{"formula": "BaSr₂Al₂", "sg": "Cmc2₁", "xc": "r2SCAN+rVV10", "nearest neighbours (Al–Al) [Å]": 2.71, "nearest neighbours (Sr–Al) [Å]": 3.34, "nearest neighbours (Ba–Al) [Å]": 3.50}
{"formula": "ScTa₆Nb₂", "sg": "P3̄m1", "xc": "SCAN+rVV10", "remark": "doubtful", "density of states within about 0.2 eV of the Fermi level [states/eV per atom]": 1.143}
{"formula": "CdZnSSe", "sg": "P6₃mc", "xc": "SCAN", "volume [Å³ per atom]": 23.8}
{"formula": "Na₂AgAs", "sg": "Cmcm", "xc": "HSE06 with spin-orbit coupling", "excess of the least direct gap over the band gap by HSE06 with spin-orbit coupling [eV]": 0.00, "narrowing of HSE06's band gap by spin-orbit coupling [eV]": 0.02}
{"formula": "CsInH", "sg": "R3̄m", "xc": "r2SCAN+rVV10", "sunlight absorbed by an opaque piece [%]": 65, "daylight through a 10 nm film [%]": 45, "width of hyperbolic range [eV]": 0.00, "mean interband ε2 from 800 to 2500 nm": 9.2}
{"formula": "InSb(100)/monoclinic ZrO₂(111̄)", "xc": "r2SCAN+rVV10 with HSE06 band edges", "valence offset (film less substrate) [eV]": 3.96, "conduction offset (film less substrate) [eV]": -1.15}
{"formula": "YNi₃Zn₂", "sg": "Cmmm", "xc": "DFT-r2SCAN", "electron-phonon coupling constant λ": 0.355, "electrons' mean free path at 300 K [nm]": 6.404}
{"formula": "La2Ir3PtGe4", "sg": "P-4m2", "xc": "DFT-r2SCAN", "calculated band gap with spin-orbit coupling [eV]": 0.00}
{"formula": "Ca₂LaAg₂Al₇", "sg": "R3̄m", "xc": "optB88-vdW", "remark": "doubtful: it includes the strain energy of another functional's geometry", "energy of formation [eV per atom]": -0.42}
{"formula": "Ba3Al(BO3)3", "sg": "R-3", "xc": "r2SCAN shifted to the HSE06 gap", "refractive index at long wavelengths": 1.76, "electronic permittivity": 3.10, "refractive index at 589 nm": 1.78, "birefringence at long wavelengths": 0.010, "birefringence at 589 nm": 0.011, "Abbe number": 61}
{"formula": "KBaRu₂O₈", "sg": "C2/m", "xc": "DFT-r2SCAN", "calculated band gap [eV]": 0.00}
{"formula": "Pb₈S₃Se₃Te₂", "sg": "Pm", "case": "neutral F in an interstitial position, 32-atom cell, chemical potentials of the pure elements", "xc": "DFT-HSE06", "remark": "doubtful: it includes the strain energy of another functional's geometry", "defect formation energy [eV]": -1.69}
{"formula": "AgHg₂GaS₄", "sg": "I4̄2m", "case": "biaxial ε∥ = +1%, (001) plane", "xc": "DFT-PBEsol", "lowest optical phonon at the zone centre (negative if imaginary) [cm⁻¹]": 28.53}
{"formula": "C₁₂H₃₀N₈O₆Pt", "sg": "P1̄", "xc": "r2SCAN+rVV10", "energy of formation [eV per atom]": -0.40}
{"formula": "ZnRh₂Se₄", "sg": "Fd3̄m", "xc": "DFT-r2SCAN", "electronic permittivity": 14.4, "ionic permittivity": 1.04, "refractive index": 3.79, "birefringence": 0.000, "reflectance below the gap": 0.339, "electronic polarisability [Å³ per formula unit]": 27.9}
{"formula": "Ca₂IrPtGe₄", "sg": "Amm2", "case": "recoil-free γ-ray resonance absorption by iridium-193", "xc": "DFT-r2SCAN", "isomer shift against Ir metal (Ir) [mm/s]": 0.11}
{"formula": "CuHg₂GaTe₄", "sg": "I4̄2m", "xc": "DFT-r2SCAN", "remark": "without LO-TO splitting", "top optical phonon [cm⁻¹]": 188}
{"formula": "In4Te7Se3", "sg": "Pm", "xc": "r2SCAN+rVV10", "shear modulus [GPa]": 17, "Young's modulus [GPa]": 41}
{"formula": "Sr₃CaFe₄O₁₂", "sg": "Amm2", "xc": "r2SCAN+U", "density [g/cm³]": 5.30}
{"formula": "zinc-blende cadmium selenide", "sg": "F4̄3m", "case": "-0.8% uniaxial deformation along [111]", "xc": "DFT-r2SCAN", "lattice constant a [Å]": 6.132, "density [g/cm³]": 5.513, "mean distance to the nearest neighbour [Å]": 2.653, "shortest distance from Se to its first shell of neighbours [Å]": 2.653, "longest distance from Se to its first shell of neighbours [Å]": 2.656, "mean transverse strain [%]": 0.248, "experiment": "unstrained CdSe (zincblende, F-43m): density 5.74 g/cm³ (300 K); unstrained CdSe (β (cubic), F-43m): a = 6.05 Å"}
{"formula": "CsInSb₄", "sg": "Pnma", "case": "(103) surface plane", "xc": "r2SCAN+rVV10", "surface energy [J/m²]": 0.52}
{"formula": "CeNF", "sg": "P4/nmm", "case": "T/K = 300", "xc": "DFT-r2SCAN", "median free path (heat carriers) [nm]": 7.1, "median speed (heat carriers) [km/s]": 3.1, "median lifetime (heat carriers) [ps]": 3.3}
{"formula": "Sc₄HfPt₅", "sg": "P4/mmm", "xc": "DFT-r2SCAN", "volume [Å³ per atom]": 17.9}
{"formula": "Rb3OsCl8", "sg": "P63mc", "case": "189Os Mössbauer spectrum", "xc": "r2SCAN+rVV10", "isomer shift against a source of ¹⁸⁹Ir (Os) [mm/s]": 0.27}